First-principles data

* Pd4Au3Zn (I4/mmm, tetragonal): r2SCAN (remark: metallic, and in good metals electrons carry most of the heat) B/G 6.15, P-wave velocity V_P 3.62 km/s, transverse acoustic velocity 1.32 km/s, average elastic wave velocity v_m 1.50 km/s, Debye temperature 179 K, minimum lattice contribution to the thermal conductivity 0.56 W m⁻¹ K⁻¹
* Sc5Pd6Zn (Immm, orthorhombic): r2SCAN (remark: metallic, and in good metals electrons carry most of the heat) B/G 3.64, P-wave velocity V_P 4.73 km/s, transverse acoustic velocity 2.12 km/s, average elastic wave velocity v_m 2.39 km/s, Debye temperature 276 K, minimum lattice contribution to the thermal conductivity 0.75 W m⁻¹ K⁻¹
* Ti2PtSi2 (P4/mbm, tetragonal): r2SCAN (remark: metallic, and in good metals electrons carry most of the heat) B/G 1.76, P-wave velocity V_P 6.38 km/s, transverse acoustic velocity 3.63 km/s, average elastic wave velocity v_m 4.03 km/s, Debye temperature 490 K, minimum lattice contribution to the thermal conductivity 1.3 W m⁻¹ K⁻¹
* Ag2SiS3 (Cmc2_1, orthorhombic): r2SCAN B/G 3.85, P-wave velocity V_P 4.16 km/s, transverse acoustic velocity 1.83 km/s, average elastic wave velocity v_m 2.06 km/s, Debye temperature 222 K, minimum lattice contribution to the thermal conductivity 0.57 W m⁻¹ K⁻¹
* brezinaite (Cr3S4): r2SCAN B/G 1.71, P-wave velocity V_P 5.78 km/s, transverse acoustic velocity 3.31 km/s, average elastic wave velocity v_m 3.68 km/s, Debye temperature 428 K, minimum lattice contribution to the thermal conductivity 1.1 W m⁻¹ K⁻¹
* ScNi2Zn3 (P6/mmm): r2SCAN (remark: metallic, and in good metals electrons carry most of the heat) B/G 2.22, P-wave velocity V_P 5.42 km/s, transverse acoustic velocity 2.87 km/s, average elastic wave velocity v_m 3.21 km/s, Debye temperature 395 K, minimum lattice contribution to the thermal conductivity 1.1 W m⁻¹ K⁻¹
* Ge3As2P (C2/m, monoclinic): r²SCAN+rVV10 B/G 1.34, P-wave velocity V_P 3.77 km/s, transverse acoustic velocity 2.31 km/s, average elastic wave velocity v_m 2.55 km/s, Debye temperature 268 K, minimum lattice contribution to the thermal conductivity 0.58 W m⁻¹ K⁻¹
* Ba4Ag3Sn (Pmm2): r2SCAN (remark: metallic, and in good metals electrons carry most of the heat) B/G 2.04, P-wave velocity V_P 2.71 km/s, transverse acoustic velocity 1.48 km/s, average elastic wave velocity v_m 1.65 km/s, Debye temperature 146 K, minimum lattice contribution to the thermal conductivity 0.28 W m⁻¹ K⁻¹
* Mg2FePtO6 (R3): r²SCAN+U B/G 2.16, P-wave velocity V_P 6.58 km/s, transverse acoustic velocity 3.52 km/s, average elastic wave velocity v_m 3.93 km/s, Debye temperature 535 K, minimum lattice contribution to the thermal conductivity 1.6 W m⁻¹ K⁻¹
* BaCa2Ti2O7 (I4/mmm, tetragonal): r2SCAN B/G 1.68, P-wave velocity V_P 7.85 km/s, transverse acoustic velocity 4.53 km/s, average elastic wave velocity v_m 5.03 km/s, Debye temperature 643 K, minimum lattice contribution to the thermal conductivity 1.7 W m⁻¹ K⁻¹
* Hf3Al5 (Pmmm, orthorhombic): r2SCAN (remark: metallic, and in good metals electrons carry most of the heat) B/G 1.40, P-wave velocity V_P 5.33 km/s, transverse acoustic velocity 3.23 km/s, average elastic wave velocity v_m 3.57 km/s, Debye temperature 406 K, minimum lattice contribution to the thermal conductivity 0.96 W m⁻¹ K⁻¹
* Hf3FeRu4 (P4/mmm, tetragonal): r2SCAN (remark: metallic, and in good metals electrons carry most of the heat) B/G 2.00, P-wave velocity V_P 5.22 km/s, transverse acoustic velocity 2.86 km/s, average elastic wave velocity v_m 3.19 km/s, Debye temperature 376 K, minimum lattice contribution to the thermal conductivity 0.96 W m⁻¹ K⁻¹
* Hf2Mo3Cr (R-3m): r2SCAN (remark: metallic, and in good metals electrons carry most of the heat) B/G 2.91, P-wave velocity V_P 4.89 km/s, transverse acoustic velocity 2.38 km/s, average elastic wave velocity v_m 2.67 km/s, Debye temperature 307 K, minimum lattice contribution to the thermal conductivity 0.80 W m⁻¹ K⁻¹
* K(H2SO4)(HSO4) (P2_1/c, monoclinic): r2SCAN B/G 1.79, P-wave velocity V_P 3.60 km/s, transverse acoustic velocity 2.04 km/s, average elastic wave velocity v_m 2.26 km/s, Debye temperature 290 K, minimum lattice contribution to the thermal conductivity 0.79 W m⁻¹ K⁻¹
* Mn2SnF6 (P-31m): r²SCAN+U B/G 3.35, P-wave velocity V_P 4.69 km/s, transverse acoustic velocity 2.17 km/s, average elastic wave velocity v_m 2.44 km/s, Debye temperature 294 K, minimum lattice contribution to the thermal conductivity 0.82 W m⁻¹ K⁻¹
* MgCu4Ge2 (R-3m, rhombohedral): r2SCAN (remark: metallic, and in good metals electrons carry most of the heat) B/G 3.78, P-wave velocity V_P 4.25 km/s, transverse acoustic velocity 1.88 km/s, average elastic wave velocity v_m 2.12 km/s, Debye temperature 258 K, minimum lattice contribution to the thermal conductivity 0.74 W m⁻¹ K⁻¹